Compound & Space group & Method & Remark & Result \\
\hline
Ti$_3$GeSiN$_6$ & #11 & r2SCAN & - & conventional cell volume 228.4 Å³; number of atoms in the cell 22 \\
Pd2Ag3 & R-3m & r²SCAN+rVV10 & - & conventional cell volume (hexagonal axes) 238.7 Å³; number of formula units Z 3 \\
HfPd$_2$Cu & #123 & LAK & - & conventional cell volume (Z = 1) 64.96 Å³ \\
Zr$_3$Ga & #223 & r2SCAN & - & conventional cell volume (8 atoms) 166.4 Å³; volume per atom 20.80 Å³ \\
hexagonal Hf2PbN & P6_3/mmc, hexagonal & PBEsol & - & conventional cell volume (Z = 2) 135.2 Å³ \\
CsOH & #36 & r2SCAN & - & conventional cell volume 222.8 Å³; number of formula units Z 4 \\
La$_2$ScTiO$_6$ & #123 & SevenNet-l3i5 (machine-learned potential) & - & conventional cell volume (10 atoms) 129.9 Å³ \\
ScRe2C2 & R-3m & r2SCAN & - & conventional cell volume (hexagonal axes, 15 atoms) 174.8 Å³ \\
TaRh & #51 & r²SCAN+SOC & - & conventional cell volume (Z = 6) 187.5 Å³ \\
tetragonal Ruddlesden-Popper Sr$_3$Hf$_2$O$_7$ & #139 & MACE-MPA-0 (machine-learned potential) & - & conventional cell volume 359.2 Å³; number of formula units Z 2 \\
Ba$_2$La$_2$CuAgO$_8$ & #38 & r2SCAN & - & conventional cell volume 414.1 Å³; number of atoms in the cell 28 \\
Zr3Ti4N7 & C2/m & r2SCAN & - & conventional cell volume (28 atoms) 298.9 Å³ \\
Lu5Zr3Co16 & P-43m & r2SCAN & - & conventional cell volume 343.0 Å³; number of formula units Z 1 \\
MnPdPt$_2$ & #99 & PBE & - & conventional cell volume (8 atoms) 121.6 Å³; volume per atom 15.20 Å³ \\
Hg$_2$SnSiAs$_4$ & #40 & PET-OMAD-S (machine-learned potential) & - & conventional cell volume 844.7 Å³; number of formula units Z 4 \\
Pd$_2$S$_3$ & #59 & HSE06+D3 & - & conventional cell volume 212.0 Å³; number of atoms in the cell 10 \\
NbMo$_2$Pt$_2$Si$_6$ & #8 & PET-OMAD-S (machine-learned potential) & - & conventional cell volume 313.1 Å³; number of formula units Z 2 \\
ordered Ga$_{0.625}$In$_{0.375}$P & #156 & MACE-MPA-0 (machine-learned potential) & - & conventional cell volume (16 atoms) 370.2 Å³; volume per atom 23.14 Å³ \\
Pt$_2$CuAl & #225 & optPBE-vdW & - & conventional cell volume (Z = 4) 229.0 Å³ \\
TaW3NiSi7 & Pmm2 & PBEsol & - & conventional cell volume 179.8 Å³; number of formula units Z 1 \\
Ba$_3$LaO$_4$ & #12 & r2SCAN & - & conventional cell volume (Z = 2) 319.0 Å³; volume per atom 19.94 Å³ \\
ordered W$_{0.75}$Mo$_{0.25}$S$_{0.5}$Se$_{1.5}$ & #156 & rev-vdW-DF2 & - & conventional cell volume (12 atoms) 238.7 Å³ \\
PtNi2 & P-3m1 & MACE-MPA-0 (machine-learned potential) & - & conventional cell volume 38.60 Å³; number of atoms in the cell 3 \\
RhNiAl$_2$ & #225 & r2SCAN & - & conventional cell volume (Z = 4) 201.7 Å³ \\
InBN$_2$ & #187 & r²SCAN+rVV10 & - & conventional cell volume 60.10 Å³; number of atoms in the cell 4; volume per atom 15.03 Å³ \\
Sc$_2$ZrN$_2$ & #71 & PBEsol & - & conventional cell volume (10 atoms) 138.5 Å³ \\
Mn$_5$As$_3$ & #44 & r2SCAN & - & conventional cell volume (Z = 2) 310.7 Å³ \\
Sn$_5$Ge$_2$C$_3$ & #160 & r2SCAN & - & conventional cell volume (hexagonal axes) 641.8 Å³; number of atoms in the cell 30 \\
KRuP & #129 & r²SCAN+rVV10 & - & conventional cell volume (Z = 2) 162.5 Å³ \\
berthierite (FeSb$_2$S$_4$) & - & r²SCAN+D3 & D3 may have made this false & conventional cell volume 601.7 Å³; number of formula units Z 4 \\
HfFeAg4 & F-43m & r2SCAN & - & conventional cell volume 430.7 Å³; number of formula units Z 4 \\
La$_4$Y$_2$PSb$_5$ & #2 & r2SCAN & - & conventional cell volume 386.3 Å³; number of formula units Z 1; volume per atom 32.19 Å³ \\